| Compound | Space group | System | Functional | Remark | Result |
|---|---|---|---|---|---|
| La4CO3 | P2/c | - | r²SCAN | - | unscreened plasma frequency 4.40 eV; root-mean-square Fermi velocity 6.57 ×10⁵ m/s; λ × ρ0 17.4 ×10⁻¹⁶ Ω m²; ħω_p,min 4.08 eV; largest intraband plasma frequency 4.59 eV; resistivity × MFP along the best axis 16.3 ×10⁻¹⁶ Ω m² |
| PdMg2Si2 | C2/m | - | r²SCAN | - | L* (CIELAB colour) 73; CIE a* 1; colour coordinate b* -6; C*ab 7 |
| ThFr2F6 | P-62m | - | r2SCAN shifted to the HSE06 gap with spin–orbit coupling | - | ordinary index no at 589 nm (E ⊥ c) 1.60; refractive index along the c axis at 589 nm 1.62 |
| La2ScRhO6 | P21/c | - | r²SCAN | - | nearest-neighbour bond length d(Rh–O) 2.05 Å; nearest-neighbour bond length d(Sc–O) 2.07 Å; nearest-neighbour bond length d(La–O) 2.41 Å |
| Al17O21N3 | P1 | - | r²SCAN | signs depend on the cell's orientation | piezoelectric matrix element e31 (stress-charge form) 0.02 C/m2; piezoelectric matrix element e32 (stress-charge form) 0.04 C/m2; piezoelectric matrix element e33 (stress-charge form) 0.02 C/m2; piezoelectric matrix element e34 (stress-charge form) 0.02 C/m2; piezoelectric matrix element e35 (stress-charge form) -0.13 C/m2; piezoelectric matrix element e36 (stress-charge form) 0.01 C/m2 |
| AlAsSe3 | C2/m | - | rVV10 | - | cell volume per atom 27.1 Å3/atom |
| chalcopyrite Ga0.5Al0.5As | I-42d | substitutional vanadium on the gallium site | r2SCAN with HSE06 band edges | - | zero-phonon line for hole capture in charge state -1 1.67 eV; Franck–Condon shift for hole capture at charge -1 0.12 eV; mean phonon energy Eph for capture of a hole by the -1 charge state 28 meV; lower bound on the electron–phonon coupling strength (Huang–Rhys S) for hole capture at defect charge -1 4.1; classical activation barrier to radiationless hole capture at a centre of charge -1 5.22 eV; photoluminescence peak energy for radiative recombination of a valence-band hole with the defect in charge state -1 1.55 eV |
| CaAs2 | Cmcm | - | r²SCAN | - | imaginary dielectric function ε2 (interband only) at 3 eV 9.3; imaginary dielectric function ε2 (interband only) at 5 eV 7.3 |